First-principles data

r2SCAN predicts that ordered BeTe0.6Se0.4 in I-4m2, No. 119 has a compression modulus of 66 GPa.
r2SCAN gives RuPtZnAl in F-43m, No. 216 a compression modulus of 215 GPa.